DFT results

[r2SCAN with HSE06 band edges] TiGeO₄ (#14), titanium-site aluminum (Al_{Ti}), in the growth that favours it most (remark: further charges may be stable): E_f(q = +1, EF = E_VBM) = 1.78 eV, E_f(q = -1, EF = E_VBM) = 1.62 eV
[r2SCAN] CaPdIn intermetallic (#62): 44 component of the elastic stiffness tensor in Voigt notation = 41.0 GPa, 55 component of the elastic stiffness tensor in Voigt notation = 22.7 GPa, 66 component of the elastic stiffness tensor in Voigt notation = 27.5 GPa
[r2SCAN] Ca₂Ni₆SiP (#166): avg. Bader vol. (Ca) = 13.9 Å3, avg. Bader vol. (Ni) = 15.4 Å3, avg. Bader vol. (Si) = 15.7 Å3, avg. Bader vol. (P) = 16.5 Å3
[r2SCAN+SOC] ordered Ta₀.₅Nb₀.₅C (#160), carbon-site phosphorus (P_{C}) (site 3 of 8), 12.5% P: near-Fermi-level density of states (DOS, window half-width ≈ 0.4 eV) = 0.351 states/eV per atom
[r2SCAN+U] BaMn₂(PO₄)₂ (#148): mean phonon frequency ⟨ω⟩ for Ba atoms = 83 cm^-1, mean phonon frequency ⟨ω⟩ for Mn atoms = 191 cm^-1, mean phonon frequency ⟨ω⟩ for P atoms = 635 cm^-1, mean phonon frequency ⟨ω⟩ for O atoms = 490 cm^-1
[r2SCAN+rVV10] C4H10Cl2FeN2 (C2/c): saturation magnetisation μ_0M_s = 0.24 T
[r2SCAN] CaMgPdGe2 (I-4m2): shear modulus of elasticity = 44.6 GPa, modulus of elasticity in tension = 112 GPa, negative ratio of transverse to axial strain = 0.26, calculated density = 5.38 g/cm³, inverse volume compressibility = 76.6 GPa, A^U = 0.13
[r2SCAN with HSE06 band edges] SrTaF₇ (strontium tantalum fluoride) (#11), strontium-site lithium (Li_{Sr}), in the growth that favours it most (remark: further charges may be stable): E_f(q = +1, EF = E_VBM) = 1.58 eV, E_f(q = 0, EF = E_VBM) = 1.49 eV, E_f(q = -1, EF = E_VBM) = 4.17 eV
[r2SCAN with HSE06 band edges] Cu3AsS4 (I-42m), interstitial S, in the growth that favours it most (remark: further charges may be stable): E_f(q = 0, EF = E_VBM) = 2.19 eV, E_f(q = -2, EF = E_VBM) = 4.37 eV
[PBEsol+DMFT] Ir₄Ni₃Ga intermetallic (#139): largest local d moment surviving at long times in the paramagnet = 0.143 μ_B, largest instantaneous d-shell magnetic moment = 1.072 μ_B, mass enhancement factor = 1.191
[HSE06 + spin-orbit coupling] chalcopyrite ZnSnN₂: Seebeck coefficient Sa of the undoped material at 900 K = -449 μV/K, undoped c-axis Seebeck coefficient at 900 K = -445 μV/K
[PBEsol] YAgSSe (#35): effective mass of electrons = 0.33 m₀
[r2SCAN+D3(BJ)] TaVSn₂Se₈ (tantalum vanadium tin selenide) (#2): average volume per atom = 24.4 A^3/atom
[r2SCAN+rVV10] Sc₅SbTe₅ (#12): median-to-maximum ratio of the plasma frequencies along the three principal axes = 0.95, solar absorption efficiency of a flat surface = 64 %, luminous transmittance in daylight (200 nm film) = 0.00 %, −Re(ε)/Im(ε) at a wavelength of 555 nm = 0.00, reflectivity at 555 nm = 35 %, reflectance contrast between polarisations at 555 nm = 3 points
[r2SCAN+rVV10] AlHTe (P21/c): computed minimum vertical gap between the valence and conduction bands = 2.07 eV
[r2SCAN] Hf₃NiP₂ (hafnium nickel phosphide) (#62): resistivity–mean free path product along the worst axis = 38.7 ×10⁻¹⁶ Ω m²
[r2SCAN] Hf₂Rh₅Au intermetallic (#55): ⟨q_Bader⟩(Hf) = 1.81 e, ⟨q_Bader⟩(Rh) = -0.57 e, ⟨q_Bader⟩(Au) = -0.77 e
[r2SCAN+rVV10] C10H14CrN2NaO8 (C2/c): on-site magnetic moment m_Cr = 2.40 μ_B
[r2SCAN+rVV10 with HSE06 band edges] film of CeO₂(111) on MoSe₂(0001): hole barrier from CeO₂ into MoSe₂ = -1.83 eV, electron barrier from MoSe₂ into CeO₂ = 0.25 eV
[r2SCAN] Mn₅NiRh₄ intermetallic (#123): zz component of the Ni electric-field-gradient tensor in its principal axis system = -4.16 ×10²¹ V/m², Ni-site field-gradient asymmetry parameter = 0.00, magnitude of CQ(Ni) = 16.3 MHz, highest-frequency Ni NQR line = 8.14 MHz
[r2SCAN] Y₃RhSn₂ intermetallic (#62): Y 4d orbital occupancy per atom = 1.9, DOS-weighted average of E − EF over occupied Y 4d states = -1.93 eV, Rh 4d orbital occupancy per atom = 8.4, DOS-weighted average of E − EF over occupied Rh 4d states = -2.46 eV, Sn 5s orbital occupancy per atom = 1.3, DOS-weighted average of E − EF over occupied Sn 5s states = -7.57 eV
[r2SCAN] ordered Ba₀.₅Sr₀.₅Si₂O₂N₂ (#1): effective mass of electrons = 1.30 m₀
[HSE06] Ti4RhCu (P4/mmm): computed band-gap energy = 0.00 eV
[r2SCAN+U] RbTlUCl₆ (rubidium thallium uranium chloride) (#163): ab-plane hole mass = 11 m₀
[r2SCAN+rVV10] NaHg₂TcO₄ (sodium mercury technetium oxide) (#119): ⟨q_Bader⟩(Na) = 0.90 e, ⟨q_Bader⟩(Hg) = 0.04 e, ⟨q_Bader⟩(Tc) = 2.62 e, ⟨q_Bader⟩(O) = -0.90 e
[r2SCAN+U] Fe₃Cr₂Ti(PO₄)₆ (#1): ⟨q_Bader⟩(Fe) = 2.05 e, ⟨q_Bader⟩(Cr) = 1.81 e, ⟨q_Bader⟩(Ti) = 2.48 e, ⟨q_Bader⟩(P) = 3.90 e, ⟨q_Bader⟩(O) = -1.49 e
[r2SCAN] Na₂ZnGeO₄ (#7), at 600 K: κL = 3.2 W/m-K, monoisotopic lattice thermal conductivity = 3.2 W/m-K, phonon thermal conductivity for a grain size of 100 nm = 2.6 W/m-K, lattice thermal diffusivity = 1.1 mm²/s, constant-volume heat capacity = 2.92 MJ/(m³ K), heat-capacity-weighted mean anharmonic linewidth relative to frequency (%) = 5.2
[r2SCAN+rVV10] C₁₄H₁₃IN₂O₃ (#2): zz component of the I electric-field-gradient tensor in its principal axis system = 117 ×10²¹ V/m², I-site field-gradient asymmetry parameter = 0.15, magnitude of CQ(I) = 1950 MHz, highest-frequency I NQR line = 582 MHz
[r2SCAN] Sr2YAlS5 (Cmc21), at 600 K: percentage ratio of third-order to harmonic forces under classical thermal sampling = 27, four-phonon share of heat-carrying phonon scattering in per cent = 16, coherences' conductivity κC as a percentage of total lattice thermal conductivity = 19
[r2SCAN] YPd₅Al₂ intermetallic (#139), (101) face, Pd termination above Pd and Al and, on the other side, Pd termination above Al, Pd and Y: averaged surface energy E_surf = 1.69 J/m², azimuthally averaged mean surface stress (tensile > 0) = 1.4 N/m
[HSE06] L12 CrPt₃: near-Fermi-level density of states (DOS, window half-width ≈ 0.4 eV) = 0.786 states/eV per atom, spin polarisation near the Fermi level = 56.88 %, largest local magnetic moment (spin contribution) = 3.422 μ_B; vs experimental value: ordered moment = 2.22 μB (for Cr, 300 K, ordered alloy)
[PBEsol] Ti₂Ta₂In intermetallic (#139): computed band-gap energy = 0.00 eV